LaTiAg6 in P63/mmc was studied in r²SCAN, where its density equals 8.53 g/cm³, its energy above competing phases equals 224 meV/atom, its cohesive energy equals 3.17 eV/atom and its states at Fermi level equals 0.60 per eV per atom.
Within a learned potential, amorphous SiO2-Al2O3-Ta2O5 (molar ratio 61.1:27.8:11.1) is found to have a density of 3.312 g/cm³, a number density of 69.915 atoms/nm³ and a mean coordination of the cations of 4.281.
Within r²SCAN, Ca3Al2Hf2SiO12 in I41/acd is found to have a density of 5.20 g/cm³, an energy above competing phases of -15 meV/atom and a cohesive energy of 6.75 eV/atom.
Within r²SCAN, TiInC in P4/mmm is found to have a density of 6.43 g/cm³, an energy above competing phases of 560 meV/atom, a cohesive energy of 4.99 eV/atom and a states at Fermi level of 0.48 per eV per atom.
amorphous HfO2-Y2O3-SiO2-ZrO2 (molar ratio 37.7:14.3:27.4:20.6) was studied in r²SCAN+rVV10 (remark: a learned potential made the glass), where its density equals 6.050 g/cm³, its Young's modulus equals 122 GPa, its mean coordination of the cations equals 5.90, its mean bond length equals 2.096 Å and its formation energy equals -3.57 eV/atom.
Within r²SCAN, Ba2FeCoZn2As4 in P-4m2 is found to have a density of 6.20 g/cm³, an energy above competing phases of 42 meV/atom, a cohesive energy of 3.51 eV/atom and a states at Fermi level of 0.04 per eV per atom.
BiSc3Te2 in R-3m was studied in r²SCAN+rVV10, where its density equals 6.39 g/cm³, its energy above competing phases equals 4 meV/atom, its cohesive energy equals 4.55 eV/atom and its states at Fermi level equals 0.45 per eV per atom.
Nb2V4InSn in P4/mmm was studied in PBEsol, where its density equals 8.09 g/cm³, its energy above competing phases equals 106 meV/atom and its states at Fermi level equals 0.85 per eV per atom.
Within r²SCAN, BaSrSiO4 in P21/m is found to have a density of 4.72 g/cm³, an energy above competing phases of 67 meV/atom and a cohesive energy of 6.07 eV/atom.
Within r²SCAN+rVV10, amorphous Al2O3-La2O3-SiO2-HfO2 (molar ratio 25.7:17.1:32.9:24.3) (remark: a learned potential made the glass) is found to have a density of 5.009 g/cm³, a Young's modulus of 104.231 GPa, a mean coordination of the cations of 5.277, a mean bond length of 2.058 Å and a formation energy of -3.401 eV/atom.
B2 HfIr was studied in PBEsol, where its density equals 17.97 g/cm³, its energy above competing phases equals 91 meV/atom and its states at Fermi level equals 0.87 per eV per atom.
Heusler MnCo2Sb in Fm-3m was studied in r²SCAN, where its density equals 9.180 g/cm³, its mean distance to the nearest neighbour equals 2.587 Å, its lattice constant a equals 5.973 Å and its mean distance from the Sb site to its 8 nearest neighbours equals 2.587 Å.